Calculated properties

With GGA-PBEsol, we obtain for ordered In0.5Ga0.5N (#156) a unit cell volume (4 atoms) of 53.59 Å³ and a volume per atom of 13.40 Å³. With GGA-PBEsol, we obtain for Al5IrCo3Fe4Si3 (#160) a conventional cell volume (hexagonal axes) of 533.8 Å³ and a number of atoms in the cell of 48. With GGA-PBE, we obtain for NaCl-type RbH a conventional cell volume of 221.7 Å³ and a number of atoms in the cell of 8. Calculations on CuSiAsS (#160) with HSE yield a unit-cell volume (hexagonal axes) of 231.3 Å³, a number of formula units Z of 3 and a volume per atom of 19.28 Å³. With r²SCAN+U+rVV10, we obtain for Mn2TlK3Br9 (#164) a unit cell volume (15 atoms) of 485.5 Å³ and a volume per atom of 32.37 Å³. Calculations on ZnPbS2 (#115) with BLYP yield a unit-cell volume (4 atoms) of 117.8 Å³ and a volume per atom of 29.44 Å³. Calculations on IrSi4O10 (#130) with r²SCAN+D3(BJ) yield a unit cell volume of 820.3 Å³ and a number of formula units Z of 4. With r²SCAN, we obtain for TaMg3Se4 (#65) a unit cell volume of 315.4 Å³, a number of atoms in the cell of 16 and a volume per atom of 19.71 Å³.